EuPS3 in P21/c; r²SCAN; C44: 27.5 GPa; C55: 24.1 GPa; C66: 19.6 GPa; C15: -1.8 GPa; C25: -0.1 GPa; C35: -0.5 GPa
rhombohedral CaSn(H₂PO₂)₆ in R-3, No. 148; r2SCAN+rVV10; C11: 27.2 GPa; C12: 8.7 GPa; C13: 9.2 GPa; C33: 48.8 GPa; C44: 11.3 GPa; C14: -3.4 GPa
monoclinic Y₆Se₅S in C2/m, No. 12; r²SCAN; C46: 25.4 GPa
Au2Zn2Sn in I4/mmm; r²SCAN; C11: 97.3 GPa; C12: 91.9 GPa; C13: 74.5 GPa; C33: 190 GPa; C44: 25.1 GPa; C66: 27.6 GPa
tetragonal Zr₄Ir in I4/m, No. 87; r²SCAN; C16: 17.1 GPa
tetragonal ScIr₂SiB in I4mm, No. 107; r²SCAN; C11: 393 GPa; C12: 181 GPa; C13: 127 GPa; C33: 340 GPa; C44: 102 GPa; C66: 189 GPa
La2MgIr2 in Immm; r²SCAN; C11: 140 GPa; C12: 76.0 GPa; C13: 83.7 GPa; C22: 157 GPa; C23: 49.1 GPa; C33: 132 GPa
orthorhombic SrCo₂In₅ in Immm, No. 71; r²SCAN; C44: 32.0 GPa; C55: 35.1 GPa; C66: 44.0 GPa
BaSnO3 in Pnma; r²SCAN; C11: 69.3 GPa; C12: 36.0 GPa; C13: 34.8 GPa; C22: 150 GPa; C23: 64.7 GPa; C33: 112 GPa
monoclinic ScAuSb₂ in Cm, No. 8; r²SCAN; C44: 52.2 GPa; C55: 10.8 GPa; C66: 16.5 GPa; C15: -7.5 GPa; C25: -4.8 GPa; C35: -2.4 GPa
triclinic C₆H₆CdINO₃ in P-1, No. 2; r2SCAN+rVV10; C45: 0.2 GPa; C46: 0.4 GPa; C56: 1.9 GPa
cubic ordered In₀.₂₅Al₀.₇₅Sb in P-43m, No. 215; r2SCAN+rVV10 and r2SCAN; C11: 81.3 GPa; C12: 41.1 GPa; C44: 37.6 GPa
Cr2NiRh in P4/mmm; r²SCAN; C11: 240 GPa; C12: 128 GPa; C13: 127 GPa; C33: 288 GPa; C44: 151 GPa; C66: 147 GPa
La5YSe6 in C2/m; r2SCAN+rVV10; C44: 62.6 GPa; C55: 62.1 GPa; C66: 39.6 GPa; C15: -32.2 GPa; C25: 32.5 GPa; C35: 0.3 GPa
tetragonal Ti₄NiAg in P4/mmm, No. 123; r²SCAN; C11: 222 GPa; C12: 67.0 GPa; C13: 111 GPa; C33: 158 GPa; C44: 78.5 GPa; C66: 43.2 GPa
monoclinic Cs₃BS₃ in P2₁/c, No. 14; r2SCAN+rVV10; C44: 9.1 GPa; C55: 8.8 GPa; C66: 9.1 GPa; C15: 2.4 GPa; C25: 5.3 GPa; C35: -0.4 GPa